Compound, Symmetry, Case, Method, Remark, Result
Cs4KAg3F12, I4/mmm, -, DFT-r2SCAN, -, net magnetic moment 0.00 μB per atom
CoNi₅Se₁₂, #12, -, r²SCAN+rVV10, -, nearest neighbours (Co–Se) 2.36 Å; nearest neighbours (Ni–Se) 2.37 Å
Ca5AgGa2, I4/mcm, -, DFT-r2SCAN, -, volume 29.4 Å³ per atom
O₇Ti₂V₂, #2, temperature: 300, r²SCAN+U, -, share of the heat-carrying phonons' scattering that is by four-phonon collisions at 300 K by the Boltzmann equation in r2SCAN+U 3.0 %; free path beyond which half of the heat is carried at 300 K by the Boltzmann equation in r2SCAN+U 56.6 nm
Sn₂Sr₃, #96, -, r²SCAN shifted to the HSE06 gap, -, theoretical onset above band gap 0.26 eV; onset of direct absorption at 10 per μm 1.01 eV; direct absorption at 589 nm 59 per μm; efficiency of an ideal solar cell 0.5 μm thick by direct absorption 14.9 %
Cd₂PbTe₃, #9, -, DFT-PBEsol, -, formation energy -0.27 eV per atom
ZrO1.875Te0.125, P21/c, random alloy, DFT-r2SCAN, "The cell didn't keep the structure that is given, since its atoms moved up to 1.7 Å from their sites, so its values are those of a distorted form", mixing energy 139.7 meV/atom; interaction parameter 3.577 eV per shared site; density 5.55 g/cm³; volume above Vegard's law 8.5 %
NaH, Fm-3m, -, PET-OMat-S (machine-learned potential), -, shear modulus (Hill average) 17.52 GPa; Young's modulus (Hill average) 43.18 GPa; elastic constant C11 47.73 GPa; elastic constant C12 16.42 GPa; elastic constant C44 18.89 GPa; Poisson's ratio (Hill average) 0.232
RuS₃Ti, #7, -, r²SCAN+rVV10, -, density 4.87 g/cm³; energy above competing phases 19 meV/atom; cohesive energy 5.32 eV/atom
orthorhombic magnesium germanium nitride, -, C dopant on a N site (CN), "r²SCAN+rVV10, against HSE06's band edges", -, "defect's donor level, below the conduction-band bottom 3.53 eV; dopant acceptor level above the valence-band top 2.00 eV; defect's deepest level, from the nearer band edge 2.00 eV"
Ag2BeSnTe4, I-42m, at 300 K, r²SCAN+rVV10, -, cubic forces at classical thermal displacements percent of harmonic 23; four phonon percent of heat carrying phonons scattering 25; tunnelling percent of conductivity 4
GaNaNbO₁₂P₃, #161, -, DFT-r2SCAN, -, mean electron effective mass 5.90 electron masses
Rb2CoBr2F2, C2/m, -, r²SCAN+U+rVV10, -, net magnetic moment 0.43 μB per atom
Nb₅S₂, #139, -, r²SCAN+rVV10, -, plasma frequency 3.85 eV; rms Fermi velocity 3.67 ×10⁵ m/s; resistivity times mean free path 15.6 ×10⁻¹⁶ Ω m²; lowest plasma frequency 2.75 eV; highest plasma frequency 4.30 eV; resistivity times mean free path along best axis 12.8 ×10⁻¹⁶ Ω m²
B₂BeNa₂O₅, #15, T/K = 300, DFT-r2SCAN, -, lattice thermal conductivity within one 100 nm grain (a) 3.0 W/(m K); lattice thermal conductivity within one 100 nm grain (b) 2.9 W/(m K); lattice thermal conductivity within one 100 nm grain (c) 2.1 W/(m K)
O₄Sn₂Ti, #135, Nb dopant on a Ti site (NbTi), r²SCAN with HSE06 band edges, -, transition level above valence band (0/-1) 1.62 eV
Ba₂O₃Zn, #15, -, r²SCAN shifted to the HSE06 gap, -, onset of direct absorption at 1 per μm 4.61 eV; theoretical onset above band gap 0.12 eV; onset of direct absorption at 10 per μm 5.57 eV; direct absorption at 589 nm 0.00 per μm; efficiency of an ideal solar cell 0.5 μm thick by direct absorption 0.0 %
LaO₈RbS₂, #13, -, DFT-r2SCAN, -, formation energy -2.27 eV per atom
CsF₄Tl, #57, Co dopant on a Tl site (CoTl), "r²SCAN, against HSE06's band edges", -, peak of the defect's emission 3.06 eV; defect's classical barrier to capture 2.53 eV
"V(110) with a BaNbO₃(100) overlayer, lattice match 3", -, -, r²SCAN+rVV10, -, work of separation 3.08 J/m²; shortest distance across 2.01 Å; contact potential -2.54 eV
AgBO₄Zn₂, #121, -, DFT-r2SCAN, -, percent change of axes for 1 percent of volume (a) 0.14; percent change of axes for 1 percent of volume (c) 0.72
CuMg₃Y₃Zn₂, #189, -, PET-OMat-S (machine-learned potential), -, shear modulus (Hill average) 20.95 GPa; Young's modulus (Hill average) 55.92 GPa; elastic constant C11 80.48 GPa; elastic constant C12 37.97 GPa; elastic constant C13 51.57 GPa; elastic constant C33 63.54 GPa
Ba₂SnZn₅, #63, -, DFT-r2SCAN, -, formation energy -0.29 eV per atom
Na₂Te₅, #12, -, DFT-PBEsol, -, formation energy -0.36 eV per atom
B₄MoU, #65, -, DFT-r2SCAN, -, field gradient Vzz (Mo) 2.61 ×10²¹ V/m²; field gradient's asymmetry (Mo) 0.76; quadrupole coupling size (Mo) 1.39 MHz; highest NQR line (Mo) 0.383 MHz
SrMo2O4(AsO4)2, P21/c, -, DFT-r2SCAN, -, theoretical band gap 3.13 eV
Cl₆TiTlV, #15, -, r²SCAN+U+rVV10, -, energy above hull 28 meV/atom; density 3.48 g/cm³; formation energy with spin-orbit coupling -1.611 eV/atom
RbAuNpTe3, Cmcm, -, r²SCAN+rVV10, -, energy above hull 0.0 meV/atom; cohesive energy 3.84 eV/atom; density 7.52 g/cm³; formation energy with spin-orbit coupling -0.975 eV/atom
CeInNi, #189, -, DFT-r2SCAN, -, resistivity times mean free path along worst axis 62.8 ×10⁻¹⁶ Ω m²
Ba2ZnSb2, Ibam, Zn on Sb's site, DFT-HSE06, -, transition level above valence band (+2/+1) 0.12 eV; transition level below conduction band (+2/+1) 0.68 eV; transition level above valence band (+1/0) 0.57 eV; transition level below conduction band (+1/0) 0.23 eV; transition level above valence band (0/-1) 0.69 eV; transition level below conduction band (0/-1) 0.11 eV
ZnO–Zn₀.₈₇₅Mg₀.₁₂₅O heterointerface grown on Mg₀.₁₈₇₅Zn₀.₈₁₂₅O(0001), -, -, HSE06 + SOC, -, electron barrier from the first layer into the second 0.169 eV; theoretical first layer's gap 2.472 eV; theoretical second layer's gap 2.743 eV
AsCoZn, #129, -, DFT-r2SCAN, -, formation energy -0.14 eV per atom